First-principles data

AMSET without the carriers' screening of phonons (r2SCAN's bands fitted to HSE06's, with spin-orbit coupling) run on triclinic LiMoO2 [#2], temperature: 900, bands: hse06, carriers: holes, doping: 19 finished: Seebeck coefficient with 10¹⁹ holes per cm³ at 900 K by AMSET = 637 μV/K, peak power factor with holes at 900 K by AMSET = 6.1 μW/(cm K²), peak power factor with holes at 900 K by AMSET along the best axis = 17.5 μW/(cm K²), ratio of the best axis's peak power factor with holes at 900 K by AMSET to the worst axis's at that doping = 68.2, peak figure of merit with holes at 900 K for an assumed lattice = 0.49